[r2SCAN+rVV10] α-As2Te3 (C2/m): magnetic moment = 0.00 μB per formula unit